Computed values

compound & symmetry & method & remark & result \\
\hline
ScCrFeSi$_2$ & P4$_2$/mmc, no. 131 & r²SCAN & - & volume of the unit cell (Z = 2) 147.5 Å³ \\
Rb$_3$PbGe$_2$Cl$_9$ & P-3m1, no. 164 & r2SCAN+rVV10 & - & volume of the unit cell (15 atoms) 454.9 Å³ \\
CsKReBr$_6$ & F-43m, no. 216 & PET-OMat-S (machine-learned potential) & not the ground state & volume of the unit cell 1293 Å³; number of atoms in the cell 36 \\
LiHg(BF$_4$)F$_2$ & P1, no. 1 & r²SCAN & - & volume of the unit cell 128.8 Å³; number of atoms in the cell 9 \\
Y$_2$Pd$_3$ZnSi$_2$ & P2$_1$, no. 4 & r²SCAN & - & volume of the unit cell (Z = 2) 281.8 Å³ \\
NaRh$_2$(P$_2$O$_7$)$_2$ & P-1, no. 2 & r²SCAN & - & volume of the unit cell (21 atoms) 248.4 Å³ \\
cubic SrNbO$_3$ & - & PBE & - & volume of the unit cell (5 atoms) 67.66 Å³; volume per atom 13.53 Å³ \\
Fe$_3$Se$_4$ & Fd-3m, no. 227 & optPBE-vdW & not the ground state; doubtful & volume of the unit cell (56 atoms) 1046 Å³ \\
KSnFBr$_2$ & P2$_1$/m, no. 11 & r2SCAN+D3(BJ) & - & volume of the unit cell 271.1 Å³; number of atoms in the cell 10 \\
NaNbS$_2$ & P6$_3$/mmc, no. 194 & r²SCAN & - & volume of the unit cell 142.9 Å³; number of formula units Z 2 \\
LaYNb$_2$O$_8$ & I-4, no. 82 & optB88-vdW & - & volume of the unit cell (24 atoms) 321.6 Å³; volume per atom 13.40 Å³ \\
W3O6(BO3)2 & P1 & r2SCAN+U & - & volume of the unit cell 207.6 Å³; number of atoms in the cell 17 \\
AlGaN$_2$ & P4/mmm, no. 123 & LDA & - & volume of the unit cell 34.69 Å³; number of formula units Z 1 \\
CsAg$_2$RhF$_6$ & R-3, no. 148 & PET-MAD-S 1.6+D3(BJ) (machine-learned potential) & - & volume of the unit cell (hexagonal axes) 523.2 Å³; number of formula units Z 3 \\
BaSrSi$_4$ & P-3m1, no. 164 & PET-OMat-S (machine-learned potential) & - & volume of the unit cell 147.9 Å³; number of formula units Z 1 \\
YSeH & P-6m2, no. 187 & PBEsol & - & volume of the unit cell 47.97 Å³; number of formula units Z 1 \\
NaVO$_3$·H$_2$O & Pna2$_1$, no. 33 & r²SCAN & - & volume of the unit cell (Z = 4) 358.4 Å³ \\
VPO$_5$ & P4/nmm, no. 129 & r²SCAN & - & volume of the unit cell (14 atoms) 161.0 Å³ \\
CuFeHf$_2$O$_6$ & Pca2$_1$, no. 29 & r2SCAN+U & - & volume of the unit cell (40 atoms) 524.4 Å³ \\
cubic CaTiO3 & Pm-3m & PBE & - & volume of the unit cell 58.52 Å³; number of atoms in the cell 5 \\
cubic perovskite PbZrO$_3$ & - & PBEsol & - & volume of the unit cell (Z = 1) 71.11 Å³; volume per atom 14.22 Å³ \\
CSi$_7$ & Amm2, no. 38 & r²SCAN & - & volume of the unit cell (16 atoms) 278.7 Å³ \\
Cd3TeSSe & Cm & PBE & - & volume of the unit cell 730.6 Å³; number of atoms in the cell 24; volume per atom 30.44 Å³ \\
V$_2$WO$_7$ & P2$_1$, no. 4 & r2SCAN+U+rVV10 & - & volume of the unit cell (Z = 4) 430.8 Å³ \\